First-principles data

orthorhombic Ta2SbO6F [Imma] by HSE06 under pressure (with r2SCAN's cells and pressures) -> volume deformation potential a_V of the smallest direct HSE06 gap -2.69 eV